Simulation summary

| Compound | Symmetry | Method | Result | expt. |
|---|---|---|---|---|
| CaF6Ni | No. 166 | r²SCAN | crystal density 3.94 g/cc; ΔE vs. competing phases 17 meV/atom; cohesive energy Ec 4.17 eV/atom | - |
| I2MoNbTe2 | No. 44 | r2SCAN+rVV10 | crystal density 6.84 g/cc; ΔE vs. competing phases 66 meV/atom; cohesive energy Ec 3.89 eV/atom | - |
| double perovskite Br6Cs2NaY | - | r2SCAN+rVV10 | crystal density 4.04 g/cc; cohesive energy Ec 3.70 eV/atom | Br6Cs2NaY (Fm-3m): density 3.9 g/cm³ (Ce-doped) |
| ReTe3W2 | No. 6 | r2SCAN+rVV10 | crystal density 9.53 g/cc; cohesive energy Ec 5.47 eV/atom | - |
| CuF6LiRu | No. 5 | r2SCAN+rVV10 | crystal density 4.92 g/cc; ΔE vs. competing phases 21 meV/atom; cohesive energy Ec 4.14 eV/atom | - |
| β-AgBiSe2 | - | r2SCAN+rVV10 | crystal density 8.08 g/cc; ΔE vs. competing phases -10 meV/atom; cohesive energy Ec 3.11 eV/atom | AgBiSe2 (P-3m1): density 7.95 g/cm³ (300 K, X-ray density) |
| Ac3LaNi2Pd2 | No. 25 | r²SCAN | crystal density 9.09 g/cc; cohesive energy Ec 4.51 eV/atom; electronic DOS g(EF) 0.70 per eV per atom | - |
| hexagonal In2S4Zn | No. 156 | r2SCAN+rVV10 | crystal density 4.42 g/cc; ΔE vs. competing phases 78 meV/atom; cohesive energy Ec 3.51 eV/atom | In2S4Zn (layered hexagonal): density 4.38 g/cm³ |